First-principles data

Calculations on bromine replacing oxygen (Br_O) in amorphous SnO₂ (site-averaged, E_F at the VBM, chemical potentials from solid Br₂ and O₂ molecules) with r2SCAN (remark: the same calculation in HSE06 failed its lab check; a learned potential made the glass; only 1 of 6 sites gave a value) yield a ΔH_f of the defect, charge state 0 of 4.99 eV.

Calculations on boron replacing silicon (B_Si) in amorphous SiN₁.₃₃₃ (averaged over sites, E_F = E_VBM, μ_B from α-rhombohedral B and μ_Si from elemental Si) with r2SCAN (remark: the same calculation in HSE06 failed its lab check in oxides; a learned potential made the glass) yield a ΔH_f of the defect, charge state 0 of 1.60 eV and a ΔH_f of the defect, charge state -1 of 1.90 eV.